Calculated properties

Formula & Symmetry & Functional & Remark & Longitudinal sound velocity [km/s] & Transverse elastic wave velocity v$_{t}$ [km/s] & Debye sound velocity v$_{D}$ [km/s] & Debye temperature [K] & Glass limit of κ$_{lat}$ [W/(m K)] \\
\hline
Ir$_{6}$SrSiAs$_{3}$ & P$\bar{6}$m2, hexagonal & r²SCAN & metallic, and in good metals electrons carry most of the heat & 4.63 & 2.12 & 2.39 & 284 & 0.79 \\